Calculations on CaTiNbIr<sub>2</sub> [I-4m2] with DFT (r2SCAN) yield a basal-plane ρ<sub>e</sub>-ph at 300 K of 26.03 uOhm cm, a 300 K lattice-scattering resistivity along c of 25.09 uOhm cm, a λ<sub>e</sub>-ph of 0.246 and an electron mean free path λ (300 K) of 7.641 nm.

Calculations on ordered Zr<sub>0.5</sub>Ti<sub>1.5</sub>CS [P3m1] with DFT (r2SCAN) yield a basal-plane ρ<sub>e</sub>-ph at 300 K of 15.51 uOhm cm, a 300 K lattice-scattering resistivity along c of 28.21 uOhm cm, a λ<sub>e</sub>-ph of 0.112 and an electron mean free path λ (300 K) of 18.81 nm.

Calculations on La3CdAl3Ge2 [P-62m] with DFT (r2SCAN) (remark: doubtful) yield a basal-plane ρ<sub>e</sub>-ph at 300 K of 131.6 uOhm cm, a 300 K lattice-scattering resistivity along c of 189.6 uOhm cm, a λ<sub>e</sub>-ph of 0.559 and an electron mean free path λ (300 K) of 3.248 nm.